{"compound": "Mo6 Nb1", "space_group": "R-3m", "method": "GGA-PBEsol", "stiffness matrix element C33 [GPa]": 403.5, "stiffness matrix element C44 [GPa]": 141.3, "Poisson's ratio (Voigt–Reuss–Hill average)": 0.301, "longitudinal acoustic velocity (polycrystalline average) [km/s]": 6.502, "transverse elastic wave velocity in the polycrystal [km/s]": 3.468, "elastic-constant Debye temperature T_D [K]": 461.7}
{"compound": "Cr1 Mo3 Nb4", "space_group": "P4/mmm", "method": "GGA-PBEsol", "stiffness matrix element C33 [GPa]": 398.3, "stiffness matrix element C44 [GPa]": 54.07, "Poisson's ratio (Voigt–Reuss–Hill average)": 0.347, "longitudinal acoustic velocity (polycrystalline average) [km/s]": 5.970, "transverse elastic wave velocity in the polycrystal [km/s]": 2.893, "elastic-constant Debye temperature T_D [K]": 385.3}
{"compound": "alpha-Sr3(PO4)2", "method": "HSEsol", "stiffness matrix element C33 [GPa]": 212, "stiffness matrix element C44 [GPa]": 49.0, "stiffness matrix element C66 [GPa]": 47.4}
{"compound": "Nb1 Rh3", "space_group": "P6_3/mmc", "method": "HSE", "stiffness matrix element C33 [GPa]": 551.8, "stiffness matrix element C44 [GPa]": 129.4, "Poisson's ratio (Voigt–Reuss–Hill average)": 0.279, "longitudinal acoustic velocity (polycrystalline average) [km/s]": 6.439, "transverse elastic wave velocity in the polycrystal [km/s]": 3.565, "elastic-constant Debye temperature T_D [K]": 488.2}
{"compound": "LiLuF4", "space_group": "I41/a", "method": "DFT-LDA", "stiffness matrix element C33 [GPa]": 195, "stiffness matrix element C44 [GPa]": 43.9, "stiffness matrix element C66 [GPa]": 21.3}
{"compound": "Ga2 Y1 Zn2", "space_group": "I4/mmm", "method": "HSE", "stiffness matrix element C33 [GPa]": 138.8, "stiffness matrix element C44 [GPa]": 48.44, "Poisson's ratio (Voigt–Reuss–Hill average)": 0.250, "longitudinal acoustic velocity (polycrystalline average) [km/s]": 4.687, "transverse elastic wave velocity in the polycrystal [km/s]": 2.704, "elastic-constant Debye temperature T_D [K]": 339.2}
{"compound": "perovskite YTiO3", "method": "revPBE", "stiffness matrix element C33 [GPa]": 276, "stiffness matrix element C44 [GPa]": 63.6, "stiffness matrix element C66 [GPa]": 87.6}
{"compound": "Ba2 Co1 Cu1 N1", "space_group": "P4/mmm", "method": "BEEF-vdW", "stiffness matrix element C33 [GPa]": 202.8, "stiffness matrix element C44 [GPa]": 17.17, "Poisson's ratio (Voigt–Reuss–Hill average)": 0.278, "longitudinal acoustic velocity (polycrystalline average) [km/s]": 3.970, "transverse elastic wave velocity in the polycrystal [km/s]": 2.203, "elastic-constant Debye temperature T_D [K]": 254.4}
{"compound": "Au4 Cd3 Nb1", "space_group": "P4/mmm", "method": "GGA-PBEsol", "stiffness matrix element C33 [GPa]": 156.2, "stiffness matrix element C44 [GPa]": 51.27, "Poisson's ratio (Voigt–Reuss–Hill average)": 0.392, "longitudinal acoustic velocity (polycrystalline average) [km/s]": 3.514, "transverse elastic wave velocity in the polycrystal [km/s]": 1.483, "elastic-constant Debye temperature T_D [K]": 191.0}
{"compound": "TaNbS4", "space_group": "R3m", "system": "1 + 1 superlattice", "method": "DFT-LDA", "stiffness matrix element C33 [GPa]": 67.78, "stiffness matrix element C44 [GPa]": 21.47, "Poisson's ratio (Voigt–Reuss–Hill average)": 0.210}
{"compound": "hcp Gd", "method": "PBE0", "stiffness matrix element C33 [GPa]": 88.9, "stiffness matrix element C44 [GPa]": 27.1, "stiffness matrix element C66 [GPa]": 29.3, "observed": "C33 71.2 GPa (hexagonal, single crystal, 298 K), C44 20.8 GPa (hexagonal, single crystal, 298 K)"}
{"compound": "Pb2CdZnO2S2", "space_group": "P3m1", "method": "r2SCAN+rVV10", "stiffness matrix element C33 [GPa]": 101.5, "stiffness matrix element C44 [GPa]": 23.94, "Poisson's ratio (Voigt–Reuss–Hill average)": 0.348}